Simulation summary

Crystal & Symmetry & System & Theory & Remark & Result \\
\hline
magnesium germanium nitride & Cm, no. 8 & aluminum-on-magnesium substitution, site 2a at 0 0 0 & r²SCAN with HSE06 band edges & - & transition level above valence band (+1/0) 2.72 eV; transition level below conduction band (+1/0) 0.04 eV \\
IGZO & P2/m, no. 10 & gallium–nitrogen defect pair (Ga_Zn–N_O), an ordered alloy & PBE0 & Ga_Zn–N_O(+4) may not be converged & transition level above valence band (+4/+1) 0.83 eV \\